DFT results

Rh6GaAl5 in Cmmm was studied in r²SCAN, where its Vzz at the Ga nucleus equals 0.04 ×10²¹ V/m², its (Vxx − Vyy)/Vzz at the Ga site equals 0.31, its unsigned quadrupole coupling constant (QCC) of Ga equals 0.177 MHz and its Ga NQR frequency ν_NQR (highest line) equals 0.090 MHz. La2Ag6Zn3 in P-62m was studied in r²SCAN, where its Vzz at the La nucleus equals 3.17 ×10²¹ V/m², its (Vxx − Vyy)/Vzz at the La site equals 0.00, its unsigned quadrupole coupling constant (QCC) of La equals 15.8 MHz, its La NQR frequency ν_NQR (highest line) equals 3.38 MHz, its Vzz at the Zn nucleus equals 3.91 ×10²¹ V/m² and its (Vxx − Vyy)/Vzz at the Zn site equals 0.34. Within r²SCAN, Ca6In2N in Fm-3m is found to have a Vzz at the Ca nucleus of -2.95 ×10²¹ V/m², a (Vxx − Vyy)/Vzz at the Ca site of 0.00, an unsigned quadrupole coupling constant (QCC) of Ca of 2.91 MHz, a Ca NQR frequency ν_NQR (highest line) of 0.624 MHz, a Vzz at the In nucleus of 0.00 ×10²¹ V/m² and a Vzz at the N nucleus of 0.00 ×10²¹ V/m². Within r²SCAN, VRuB in P-62m is found to have a Vzz at the V nucleus of 2.72 ×10²¹ V/m², a (Vxx − Vyy)/Vzz at the V site of 0.73, an unsigned quadrupole coupling constant (QCC) of V of 3.42 MHz, a V NQR frequency ν_NQR (highest line) of 0.692 MHz, a Vzz at the Ru nucleus of 7.69 ×10²¹ V/m² and a (Vxx − Vyy)/Vzz at the Ru site of 0.08. Ca2Co3Ga9 in C2/c was studied in r²SCAN, where its Vzz at the Ca nucleus equals -0.23 ×10²¹ V/m², its (Vxx − Vyy)/Vzz at the Ca site equals 0.78, its unsigned quadrupole coupling constant (QCC) of Ca equals 0.223 MHz and its Ca NQR frequency ν_NQR (highest line) equals 0.045 MHz. YCo2GaC in Cmcm was studied in r²SCAN, where its Vzz at the Y nucleus equals -3.01 ×10²¹ V/m², its (Vxx − Vyy)/Vzz at the Y site equals 0.26, its Vzz at the Co nucleus equals 4.68 ×10²¹ V/m², its (Vxx − Vyy)/Vzz at the Co site equals 0.64, its unsigned quadrupole coupling constant (QCC) of Co equals 47.5 MHz and its Co NQR frequency ν_NQR (highest line) equals 9.74 MHz. Y4RuZn3 in Pmmm was studied in r²SCAN, where its Vzz at the Ru nucleus equals 4.16 ×10²¹ V/m², its (Vxx − Vyy)/Vzz at the Ru site equals 0.06, its unsigned quadrupole coupling constant (QCC) of Ru equals 46.3 MHz and its Ru NQR frequency ν_NQR (highest line) equals 13.9 MHz. Within r²SCAN, Y5Sn3S in P63/mcm is found to have a Vzz at the Sn nucleus of 11.1 ×10²¹ V/m², a (Vxx − Vyy)/Vzz at the Sn site of 0.02, a Vzz at the S nucleus of -1.48 ×10²¹ V/m², a (Vxx − Vyy)/Vzz at the S site of 0.00, an unsigned quadrupole coupling constant (QCC) of S of 2.48 MHz and a S NQR frequency ν_NQR (highest line) of 1.24 MHz. Within r²SCAN, LiSc2TaO6 in R3 is found to have a Vzz at the Li nucleus of 0.164 ×10²¹ V/m², a (Vxx − Vyy)/Vzz at the Li site of 0.00, an unsigned quadrupole coupling constant (QCC) of Li of 0.159 MHz, a Li NQR frequency ν_NQR (highest line) of 0.079 MHz, a Vzz at the Ta nucleus of 13.3 ×10²¹ V/m² and a (Vxx − Vyy)/Vzz at the Ta site of 0.00. Within r²SCAN, TiFe6Ge in P4/mmm is found to have a Vzz at the Ti nucleus of -0.55 ×10²¹ V/m², a (Vxx − Vyy)/Vzz at the Ti site of 0.00, an unsigned quadrupole coupling constant (QCC) of Ti of 3.26 MHz, a Ti NQR frequency ν_NQR (highest line) of 0.698 MHz, a Vzz at the Ge nucleus of 1.28 ×10²¹ V/m² and a (Vxx − Vyy)/Vzz at the Ge site of 0.00. Within r²SCAN, Hf3CuAl3Ge2 in P-62m is found to have a Vzz at the Ge nucleus of -5.05 ×10²¹ V/m², a (Vxx − Vyy)/Vzz at the Ge site of 0.00, an unsigned quadrupole coupling constant (QCC) of Ge of 23.9 MHz and a Ge NQR frequency ν_NQR (highest line) of 3.99 MHz. scheelite-type RbRuO4 was studied in r²SCAN, where its Vzz at the Rb nucleus equals -0.57 ×10²¹ V/m², its (Vxx − Vyy)/Vzz at the Rb site equals 0.01, its unsigned quadrupole coupling constant (QCC) of Rb equals 1.84 MHz, its Rb NQR frequency ν_NQR (highest line) equals 0.919 MHz, its Vzz at the Ru nucleus equals -13.3 ×10²¹ V/m² and its (Vxx − Vyy)/Vzz at the Ru site equals 0.00. La3Bi2Se in Immm was studied in r2SCAN+rVV10, where its Vzz at the Bi nucleus equals -1.36 ×10²¹ V/m², its (Vxx − Vyy)/Vzz at the Bi site equals 0.52, its unsigned quadrupole coupling constant (QCC) of Bi equals 13.9 MHz, its Bi NQR frequency ν_NQR (highest line) equals 2.27 MHz, its Vzz at the Se nucleus equals -2.01 ×10²¹ V/m² and its (Vxx − Vyy)/Vzz at the Se site equals 0.38. NbHTeS in R3m was studied in r2SCAN+rVV10, where its Vzz at the Nb nucleus equals -2.09 ×10²¹ V/m², its (Vxx − Vyy)/Vzz at the Nb site equals 0.00, its unsigned quadrupole coupling constant (QCC) of Nb equals 16.2 MHz, its Nb NQR frequency ν_NQR (highest line) equals 2.70 MHz, its Vzz at the H nucleus equals -0.65 ×10²¹ V/m² and its (Vxx − Vyy)/Vzz at the H site equals 0.00. Fe2Zn3 in I4/mmm was studied in r²SCAN, where its Vzz at the Fe nucleus equals 4.19 ×10²¹ V/m² and its (Vxx − Vyy)/Vzz at the Fe site equals 0.00. Within r²SCAN, Mg3CuGa3Ge2 in P-62m is found to have a Vzz at the Mg nucleus of -0.20 ×10²¹ V/m², a (Vxx − Vyy)/Vzz at the Mg site of 0.18, an unsigned quadrupole coupling constant (QCC) of Mg of 0.972 MHz, a Mg NQR frequency ν_NQR (highest line) of 0.290 MHz, a Vzz at the Cu nucleus of 0.12 ×10²¹ V/m² and a (Vxx − Vyy)/Vzz at the Cu site of 0.00. ordered MgGa0.5Al0.5 in P4/mmm was studied in r²SCAN, where its Vzz at the Mg nucleus equals 0.19 ×10²¹ V/m², its (Vxx − Vyy)/Vzz at the Mg site equals 0.82, its unsigned quadrupole coupling constant (QCC) of Mg equals 0.927 MHz, its Mg NQR frequency ν_NQR (highest line) equals 0.252 MHz, its Vzz at the Ga nucleus equals -1.70 ×10²¹ V/m² and its (Vxx − Vyy)/Vzz at the Ga site equals 0.00. Cs3HClF in P21/m was studied in r2SCAN+rVV10, where its Vzz at the H nucleus equals 0.033 ×10²¹ V/m², its (Vxx − Vyy)/Vzz at the H site equals 0.66, its unsigned quadrupole coupling constant (QCC) of H equals 0.0023 MHz, its H NQR frequency ν_NQR (highest line) equals 0.0021 MHz, its Vzz at the Cl nucleus equals -0.98 ×10²¹ V/m² and its (Vxx − Vyy)/Vzz at the Cl site equals 0.84. Within r²SCAN, Ag4TeF10 in I4/m is found to have a Vzz at the Ag nucleus of -10.5 ×10²¹ V/m², a (Vxx − Vyy)/Vzz at the Ag site of 0.41, a Vzz at the Te nucleus of 0.66 ×10²¹ V/m² and a (Vxx − Vyy)/Vzz at the Te site of 0.00. Within r2SCAN+rVV10, LiPuBr6 in C2/m is found to have a Vzz at the Li nucleus of 0.102 ×10²¹ V/m², a (Vxx − Vyy)/Vzz at the Li site of 0.06, an unsigned quadrupole coupling constant (QCC) of Li of 0.099 MHz and a Li NQR frequency ν_NQR (highest line) of 0.050 MHz. K3Ni(CO3)(PO4) in Pmmn was studied in r2SCAN+U, where its Vzz at the Ni nucleus equals 1.12 ×10²¹ V/m², its (Vxx − Vyy)/Vzz at the Ni site equals 0.18, its unsigned quadrupole coupling constant (QCC) of Ni equals 4.40 MHz, its Ni NQR frequency ν_NQR (highest line) equals 2.21 MHz, its Vzz at the C nucleus equals 2.85 ×10²¹ V/m² and its (Vxx − Vyy)/Vzz at the C site equals 0.17. Within r²SCAN, ErCuIn in P-62m is found to have a Vzz at the In nucleus of -6.91 ×10²¹ V/m², a (Vxx − Vyy)/Vzz at the In site of 0.18, an unsigned quadrupole coupling constant (QCC) of In of 129 MHz and an In NQR frequency ν_NQR (highest line) of 21.4 MHz. Within r²SCAN, YMg2Ru in Cmcm is found to have a Vzz at the Y nucleus of 6.93 ×10²¹ V/m², a (Vxx − Vyy)/Vzz at the Y site of 0.69, a Vzz at the Mg nucleus of 1.34 ×10²¹ V/m², a (Vxx − Vyy)/Vzz at the Mg site of 0.80, an unsigned quadrupole coupling constant (QCC) of Mg of 6.44 MHz and a Mg NQR frequency ν_NQR (highest line) of 1.76 MHz. Within r²SCAN, Ni3Cu in Cmmm is found to have a Vzz at the Cu nucleus of 0.42 ×10²¹ V/m², a (Vxx − Vyy)/Vzz at the Cu site of 0.99, an unsigned quadrupole coupling constant (QCC) of Cu of 2.26 MHz and a Cu NQR frequency ν_NQR (highest line) of 1.30 MHz.